DFT results

[DFT-r2SCAN] ordered Mg₄.₅Zn₀.₅Ga (space group No. 123): imaginary dielectric function ε_2 (interband only) at 0.5 eV = 100, imaginary dielectric function ε_2 (interband only) at 0.75 eV = 47, imaginary dielectric function ε_2 (interband only) at 1 eV = 40, imaginary dielectric function ε_2 (interband only) at 1.25 eV = 53, imaginary dielectric function ε_2 (interband only) at 1.5 eV = 36, imaginary dielectric function ε_2 (interband only) at 2 eV = 14